Simulation summary

Formula & Space group & System & Method & Surface ionization potential [eV] \\
\hline
Na3GaS3 & P21/c & (10-2) surface, ending in Na over Na and 2 S, from the bulk band edges & HSE & 5.07 \\
Li₃PS₄(010) surface & Pmn2₁ & Li₂S₂ termination above PS, from the bulk band edges & HSE & 6.76 \\
K₂AgBi(110) surface & Cmcm & K termination above Bi, from the bulk band edges & HSE & 2.96 \\
ordered GaP₀.₂As₀.₈(100) surface & Imm2 & d_slab = 4.0 Å & GGA-PBEsol & 5.28 \\
YAgSn₂S₄(10-1) surface & P2/m & a half-occupied layer of AgSn termination above S, from the bulk band edges & r²SCAN & 4.72 \\
HfSe₃(010) surface & Cmcm & 2 Se termination above Hf, from the bulk band edges & r2SCAN+rVV10 & 5.46 \\
Zn2CoTa2O8 & C2/c & (100) surface & r²SCAN & 4.28 \\
BaAs₂(010) surface & Pc & a half-occupied layer of Ba termination above As, from the bulk band edges & HSE & 3.03 \\
Ba₄HfO₆(10-11) surface & R-3c & O termination above 2 Ba, from the bulk band edges & r²SCAN & 3.23 \\
AgGaS2 & Pna21 & (110) surface, ending in AgS over Ag, from the bulk band edges & HSE & 6.93 \\
Ca6MnN5 & P63/mcm & (10-12) surface, ending in Ca over N, from the bulk band edges & HSE & 2.94 \\
half-Heusler TiRhSb(110) surface & - & d_slab = 10.7 Å & LDA & 4.50 \\